## Ba₄Au₂AsP (P2/m, monoclinic)
HSE06 + SOC results
600 K conductivity-to-relaxation-time ratio (undoped): 0.0017 ×10¹⁸ per Ω m s
900 K conductivity-to-relaxation-time ratio (undoped): 0.066 ×10¹⁸ per Ω m s

## titanium triselenide (P2₁/m, monoclinic)
HSE06 + SOC results
relaxation-time-normalized conductivity at 300 K (undoped, third-highest principal value): 7.8e-05 ×10¹⁸ per Ω m s
relaxation-time-normalized conductivity at 600 K (undoped, third-highest principal value): 0.012 ×10¹⁸ per Ω m s
relaxation-time-normalized conductivity at 900 K (undoped, third-highest principal value): 0.075 ×10¹⁸ per Ω m s

## HfZr₂Ni₃PdAs₄ (Pm, monoclinic)
r²SCAN + SOC results
remark: The undoped crystal's own electrons and holes change the coefficient by 10 μV/K or more up to 10²¹ per cm³ at 300 K, up to 10²¹ at 600 K and up to 10²¹ at 900 K, and the second set's often at heavier doping and lower temperature too. Those values, of which some even have their sign reversed, hang on the overlap, and on giving electrons and holes the same relaxation time. r2SCAN can close a real gap. HSE06 gives these bands no gap
relaxation-time-normalized conductivity at 300 K (undoped, third-highest principal value): 12 ×10¹⁸ per Ω m s
relaxation-time-normalized conductivity at 600 K (undoped, third-highest principal value): 14 ×10¹⁸ per Ω m s
relaxation-time-normalized conductivity at 900 K (undoped, third-highest principal value): 16 ×10¹⁸ per Ω m s

## BaCaAg₂P₂ (P3̄m1, trigonal)
r²SCAN + SOC results
remark: The undoped crystal's own electrons and holes change the coefficient by 10 μV/K or more up to 10¹⁹ per cm³ at 600 K and up to 10¹⁹ at 900 K, and the second set's often at heavier doping and lower temperature too. Those values hang on the gap, and on giving electrons and holes the same relaxation time. r2SCAN usually makes a gap too narrow. HSE06 gives these bands a gap of 0.55 eV
300 K conductivity-to-relaxation-time ratio (undoped): 0.019 ×10¹⁸ per Ω m s
600 K conductivity-to-relaxation-time ratio (undoped): 0.65 ×10¹⁸ per Ω m s
900 K conductivity-to-relaxation-time ratio (undoped): 2.6 ×10¹⁸ per Ω m s

## Pd₃Bi₂S₂ (C2/m, monoclinic)
HSE06 + SOC results
relaxation-time-normalized conductivity at 300 K (undoped, third-highest principal value): 110 ×10¹⁸ per Ω m s
relaxation-time-normalized conductivity at 600 K (undoped, third-highest principal value): 110 ×10¹⁸ per Ω m s
relaxation-time-normalized conductivity at 900 K (undoped, third-highest principal value): 110 ×10¹⁸ per Ω m s

## ZnInPS (R3m)
r²SCAN + SOC results
600 K conductivity-to-relaxation-time ratio (undoped): 2.7e-05 ×10¹⁸ per Ω m s
900 K conductivity-to-relaxation-time ratio (undoped): 0.0027 ×10¹⁸ per Ω m s

## ordered SnTe₀.₂₅S₀.₇₅ (Pm, monoclinic)
r²SCAN + SOC results
remark: The undoped crystal's own electrons and holes change the coefficient by 10 μV/K or more up to 10¹⁸ per cm³ at 600 K and up to 10¹⁹ at 900 K, and the second set's often at heavier doping and lower temperature too. Those values hang on the gap, and on giving electrons and holes the same relaxation time. r2SCAN usually makes a gap too narrow. HSE06 gives these bands a gap of 0.66 eV
300 K conductivity-to-relaxation-time ratio (undoped): 5.2e-05 ×10¹⁸ per Ω m s
600 K conductivity-to-relaxation-time ratio (undoped): 0.032 ×10¹⁸ per Ω m s
900 K conductivity-to-relaxation-time ratio (undoped): 0.34 ×10¹⁸ per Ω m s

## K2PtBr4 (P4/mmm)
r²SCAN + SOC results
remark: The undoped crystal's own electrons and holes change the coefficient by 10 μV/K or more up to 10¹⁸ per cm³ at 900 K, and the second set's often at heavier doping and lower temperature too. Those values hang on the gap, and on giving electrons and holes the same relaxation time. r2SCAN usually makes a gap too narrow. HSE06 gives these bands a gap of 2.53 eV
900 K conductivity-to-relaxation-time ratio (undoped): 0.0017 ×10¹⁸ per Ω m s

## Ba3Al2P4 (C2/c)
r²SCAN + SOC results
900 K conductivity-to-relaxation-time ratio (undoped): 0.0014 ×10¹⁸ per Ω m s

## AgIn2PSe2 (I-4m2)
HSE06 + SOC results
σaa/τ at zero doping and T = 600 K: 0.0014 ×10¹⁸ per Ω m s
σaa/τ at zero doping and T = 900 K: 0.039 ×10¹⁸ per Ω m s
intrinsic σ/τ along c at 600 K: 0.0012 ×10¹⁸ per Ω m s
intrinsic σ/τ along c at 900 K: 0.033 ×10¹⁸ per Ω m s

## Ag₂Te₂O₇ (Imma, orthorhombic)
r²SCAN + SOC results
remark: The undoped crystal's own electrons and holes change the coefficient by 10 μV/K or more up to 10²¹ per cm³ at 300 K, up to 10²¹ at 600 K and up to 10²¹ at 900 K, and the second set's often at heavier doping and lower temperature too. Those values, of which some even have their sign reversed, hang on the overlap, and on giving electrons and holes the same relaxation time. r2SCAN can close a real gap. HSE06 gives these bands a gap of 0.65 eV; The holes are so heavy that they may hop rather than move in bands, which the calculation assumes
σaa/τ at zero doping and T = 300 K: 5.1 ×10¹⁸ per Ω m s
σaa/τ at zero doping and T = 600 K: 12 ×10¹⁸ per Ω m s
σaa/τ at zero doping and T = 900 K: 18 ×10¹⁸ per Ω m s
intrinsic σ/τ along b at 300 K: 7.3 ×10¹⁸ per Ω m s
intrinsic σ/τ along b at 600 K: 15 ×10¹⁸ per Ω m s
intrinsic σ/τ along b at 900 K: 23 ×10¹⁸ per Ω m s

## BiZnInS₄ (Imma, orthorhombic)
HSE06 + SOC results
σaa/τ at zero doping and T = 900 K: 0.0075 ×10¹⁸ per Ω m s
intrinsic σ/τ along b at 900 K: 0.0065 ×10¹⁸ per Ω m s
intrinsic σ/τ along c at 900 K: 0.0048 ×10¹⁸ per Ω m s

## stannite CuZn₂GaSe₄ (I4̄2m, tetragonal)
HSE06 + SOC results
900 K conductivity-to-relaxation-time ratio (undoped): 9.9e-05 ×10¹⁸ per Ω m s

## kesterite-type Ag₂ZnGeSe₄
HSE06 + SOC results
900 K conductivity-to-relaxation-time ratio (undoped): 0.0024 ×10¹⁸ per Ω m s

## SnP3 (R-3m)
HSE06 + SOC results
σaa/τ at zero doping and T = 300 K: 230 ×10¹⁸ per Ω m s
σaa/τ at zero doping and T = 600 K: 230 ×10¹⁸ per Ω m s
σaa/τ at zero doping and T = 900 K: 230 ×10¹⁸ per Ω m s
intrinsic σ/τ along c at 300 K: 450 ×10¹⁸ per Ω m s
intrinsic σ/τ along c at 600 K: 450 ×10¹⁸ per Ω m s
intrinsic σ/τ along c at 900 K: 450 ×10¹⁸ per Ω m s

## AgPSe3 (C2/m)
r²SCAN + SOC results
remark: The undoped crystal's own electrons and holes change the coefficient by 10 μV/K or more up to 10¹⁹ per cm³ at 900 K, and the second set's often at heavier doping and lower temperature too. Those values hang on the gap, and on giving electrons and holes the same relaxation time. r2SCAN usually makes a gap too narrow. HSE06 gives these bands a gap of 1.53 eV
600 K conductivity-to-relaxation-time ratio (undoped): 0.0011 ×10¹⁸ per Ω m s
900 K conductivity-to-relaxation-time ratio (undoped): 0.046 ×10¹⁸ per Ω m s